Calculated properties

formula & space group & functional & result \\
\hline
orthorhombic NiScAs & Pnma, orthorhombic & r2SCAN meta-GGA & absorptance averaged over the solar spectrum in the opaque limit 50 %; visible light transmittance of a 10 nm film 23 %; energy width ΔE of the hyperbolic window 0.00 eV; average interband contribution to Im(ε) in the 800–2500 nm range 22 \\
orthorhombic Bi$_{4}$Ba$_{3}$ & Cmcm, orthorhombic & r²SCAN+rVV10 & absorptance averaged over the solar spectrum in the opaque limit 52 %; visible light transmittance of a 10 nm film 32 %; energy width ΔE of the hyperbolic window 0.00 eV; average interband contribution to Im(ε) in the 800–2500 nm range 17 \\
cubic Ti$_{3}$PSe$_{3}$ & I4$_{1}$32, cubic & r2SCAN meta-GGA & absorptance averaged over the solar spectrum in the opaque limit 54 %; visible light transmittance of a 10 nm film 42 %; average interband contribution to Im(ε) in the 800–2500 nm range 29 \\
tetragonal SnAcCa$_{2}$N & P4/mmm, tetragonal & r²SCAN+rVV10 & absorptance averaged over the solar spectrum in the opaque limit 64 %; visible light transmittance of a 10 nm film 40 %; energy width ΔE of the hyperbolic window 0.00 eV; average interband contribution to Im(ε) in the 800–2500 nm range 8.7 \\
trigonal MgGeP & P$\bar{3}$m1, trigonal & r2SCAN meta-GGA & absorptance averaged over the solar spectrum in the opaque limit 68 %; visible light transmittance of a 10 nm film 61 %; energy width ΔE of the hyperbolic window 0.00 eV; average interband contribution to Im(ε) in the 800–2500 nm range 5.5 \\